DFT results

## Sb2SSeTe in R3m
PET-MAD-S 1.6+D3(BJ) (machine-learned potential) results
unit cell volume (hexagonal axes): 417.9 Å³
number of formula units Z: 3

## Rb2BeHfO4 in I-4
r2SCAN+rVV10 results
unit cell volume: 256.8 Å³
number of atoms in the cell: 16
volume per atom: 16.05 Å³

## Nb3C2S2 in R-3m, no. 166
DFT-r2SCAN results
unit cell volume (hexagonal axes): 317.3 Å³
number of formula units Z: 3

## RhRbS2 in R-3m, no. 166
DFT (LDA) results
unit cell volume (hexagonal axes, Z = 3): 239.3 Å³

## BaAl2O7B2 in C2, no. 5
DFT-r2SCAN results
unit cell volume (24 atoms): 349.0 Å³
volume per atom: 14.54 Å³

## NiCo4Ir in C2, no. 5
PET-OMat-S (machine-learned potential) results
unit cell volume: 138.9 Å³
number of formula units Z: 2

## Rb3OCl in Pnma, no. 62
r2SCAN+rVV10 results
unit cell volume (20 atoms): 606.6 Å³

## Zn2GeO4 (zinc orthogermanate) in I-42m, no. 121
AM05+U results
unit cell volume: 174.3 Å³
number of atoms in the cell: 14

## Ca2SiO4 (C2S) in P21/m, no. 11
DFT-r2SCAN results
unit cell volume (14 atoms): 182.8 Å³

## KBa7Bi2SbTe3 in P1
r2SCAN+rVV10 results
unit cell volume (14 atoms): 575.1 Å³

## Te2Br (ditellurium bromide) in C2/m, no. 12
r2SCAN+rVV10 results
unit cell volume: 412.8 Å³
number of formula units Z: 4

## RuLa2C in Immm, no. 71
DFT-PBEsol results
unit cell volume (8 atoms): 204.7 Å³

## TiLaN2 in Pnma, no. 62
DFT-r2SCAN results
unit cell volume (Z = 4): 218.4 Å³
volume per atom: 13.65 Å³

## Zn2PbCaO2S2 in P3m1, no. 156
vdW-DF3-opt2 results
unit cell volume (8 atoms): 145.7 Å³
volume per atom: 18.21 Å³

## TaTi2HfSi8 in Pm, no. 6
PET-OMAD-S (machine-learned potential) results
unit cell volume: 174.7 Å³
number of atoms in the cell: 12
volume per atom: 14.56 Å³

## Th3AcN5 in P3m1, no. 156
DFT-r2SCAN results
unit cell volume (9 atoms): 167.1 Å³

## Al2VLa in P-1, no. 2
DFT-r2SCAN results
unit cell volume (Z = 20): 1646 Å³
volume per atom: 20.58 Å³

## TbSH in P4/nmm, no. 129
SevenNet-0 (machine-learned potential) results
unit cell volume (Z = 2): 94.91 Å³

## Hf(CN2)2 in Pbcn
r2SCAN+rVV10 results
unit cell volume: 418.9 Å³
number of formula units Z: 4
volume per atom: 14.96 Å³

## SnPb3S2Se2 in Pmmm, no. 47
PET-OMAD-S (machine-learned potential) results
unit cell volume (8 atoms): 212.7 Å³

## Ti3NbB4 in R-3m
DFT-PBEsol results
unit cell volume (hexagonal axes, 24 atoms): 275.5 Å³

## AuCa2Sb in P4/mmm, no. 123
r2SCAN+rVV10 results
unit cell volume: 102.7 Å³
number of formula units Z: 1
volume per atom: 25.67 Å³

## double perovskite CoFeLa2O6 in R-3, no. 148
PET-OMat-S (machine-learned potential) results
unit cell volume (hexagonal axes, 30 atoms): 353.5 Å³
volume per atom: 11.78 Å³

## cubic antiperovskite Ca3GeO in Pm-3m, no. 221
DFT (LDA) results
unit cell volume (5 atoms): 97.61 Å³

## GaLiGe in F-43m, no. 216
DFT-r2SCAN results
unit cell volume (12 atoms): 209.8 Å³

## InCu2O4 in I41/a, no. 88
r2SCAN+U results
unit cell volume: 289.2 Å³
number of formula units Z: 4

## Sn2TeSe6 in C2/m, no. 12
r2SCAN+rVV10 results
unit cell volume (18 atoms): 485.5 Å³

## LaP2O6F in P-1, no. 2
r2SCAN+rVV10 results
unit cell volume: 273.8 Å³
number of formula units Z: 2

## InSc2MgN in P4/mmm, no. 123
DFT (LDA) results
unit cell volume: 82.24 Å³
number of formula units Z: 1

## Ni5SbTe2 in I4/mmm, no. 139
r2SCAN+rVV10 results
unit cell volume (16 atoms): 270.1 Å³

## Ag3Rb2CsAsP in R3m, no. 160
DFT (LDA) results
unit cell volume (hexagonal axes): 655.8 Å³
number of atoms in the cell: 24
volume per atom: 27.32 Å³

## HfScLuC2 in Imm2, no. 44
GAM results
unit cell volume: 162.2 Å³
number of formula units Z: 2
volume per atom: 16.22 Å³